DFT results

Task: estimate the rev-vdW-DF2 result for a F₈PdSn(100) slab (C2).
Answer: specific surface energy 0.28 J/m2

Q: What does r2SCAN give for Na4SnO3 (Cc)?
A: The density is 3.27 g/cm^3 and the decomposition energy ΔEd (compound minus competing phases) is -33 meV per atom.

Q: What does PBE give for AlBP₂ (P3m1)?
A: The computed bandgap is 0.48 eV.

Q: What does r2SCAN give for La₂O₄Zn (I4/mmm)?
A: The computed bandgap is 1.05 eV.